Computed values

Crystal; Symmetry; Functional; Real part ε_1 of the complex permittivity for 633 nm light; ε″(633 nm)
Sc3IrGa5; P-62m; DFT-r2SCAN; 12; 20
BCaNi₂Rh; P4/mmm; DFT-r2SCAN; -10; 22
PdZn2In; P63/mmc; DFT-r2SCAN; 0.66; 28
LaPd₂Y; Amm2; DFT-r2SCAN; 1.1; 17
Sc3Rh4As4; Immm; DFT-r2SCAN; 8.1; 22
Ag₂Ga₂Sr; I4/mmm; DFT-r2SCAN; -9.8; 13
Al₃RhRu₂Sc₃; P-62m; DFT-r2SCAN; -2.6; 31
ZrNiCuAl; F-43m; DFT-r2SCAN; 2.5; 14
InZr₇; Fm-3m; DFT-r2SCAN; -5.5; 13
As₂SnSr₂; P4/mbm; r2SCAN+rVV10; 3.7; 13
Ni₄Zn₈Zr; I4/mmm; DFT-r2SCAN; -3.5; 19
CaPt₂Si; P6₂22; DFT-r2SCAN; 0.41; 11
FePd2; P-3m1; DFT-r2SCAN; -6.2; 21
Cr₄RuW; F-43m; DFT-r2SCAN; -11; 43
YInSi; Cmcm; DFT-r2SCAN; -4.3; 18
B₃Ir₂Mg₄; C2/m; DFT-r2SCAN; 2.6; 12
BaLaSe₂; P6₃/mmc; r2SCAN+rVV10; 1.7; 2.1
As₂CoLaRh; P4/nmm; DFT-r2SCAN; 0.08; 16
Ni₉Sb₂Ti; P4/mmm; DFT-r2SCAN; -6.2; 24
P₂Ru₃; P-3m1; DFT-r2SCAN; 10; 15
Al₅NbRu₆; Cmmm; DFT-r2SCAN; 6.8; 9.0
B₂ErIr₃; P6/mmm; DFT-r2SCAN; 8.1; 16
GaMg₆Pd; I4/mmm; DFT-r2SCAN; -28; 19
ErPd₂Sn; Fm-3m; DFT-r2SCAN; -6.6; 14
Ge₂La₃Zn₃; Cmcm; DFT-r2SCAN; 3.9; 18
In₂Mg₂Pt₃; R-3m; DFT-r2SCAN; -8.4; 17
Ba2AgAu3; Fmmm; DFT-r2SCAN; -4.0; 14
LaAu3Sn2; Immm; DFT-r2SCAN; -12; 20
CaRhSi2; Cmcm; DFT-r2SCAN; -3.9; 10
Ge₃N₂Sr₇; Cmmm; DFT-r2SCAN; 6.8; 10
CoHfIn; Cmcm; DFT-r2SCAN; 2.7; 22
Au₅BiZn; P4/mmm; DFT-r2SCAN; -17; 13